Computed values

compound  symmetry  theory  volume of the unit cell (Z = 4) [Å³]  volume per atom [Å³]
LiBaBi  Pnma  HSE06+D3  356.4  29.70